Simulation summary

Crystal  Symmetry  Functional  Remark  Total magnetic moment [μB/formula unit]
Br1 In1  Cmcm, #63  r2SCAN  -  0.00
Al1 Fe2 Pd8  C2/m, #12  HSE06  -  8.41
Ir1 Pd2 V1  Ama2, #40  r2SCAN  -  0.00
VS  F-43m  PBEsol  another spin order may be lower  2.20
Mn1 O6 Sr2 Te1  R-3, #148  r²SCAN+U  -  0.00
Ag1 Nb1 O3  R-3, #148  r²SCAN+rVV10  -  0.00
Co1 F2 Mn1 O2  Cmmm, #65  rVV10  not the ground state  5.78
MgPd6Pt  P4/mmm  r2SCAN  -  1.2
NaCl-type LiH  -  r2SCAN  -  0.00
As4 Li1 Y3 Zn1  R3m, #160  r²SCAN+rVV10  -  0.00
Cd1 Cu2 O4  Fd-3m, #227  r2SCAN  -  4.00
Co1 In2 Ni5  I4/mmm, #139  r2SCAN  another spin order may be lower  2.97
B2 ScRu  -  r2SCAN  -  0.00
Rh2BeSi  P4/mmm  r2SCAN  -  0.00
Be1 Mo1 N4 Zn2  Pc, #7  r²SCAN+rVV10  -  0.00
scacchite (MnCl2)  R-3m, #166  r2SCAN  in its own antiferromagnetic order  0.00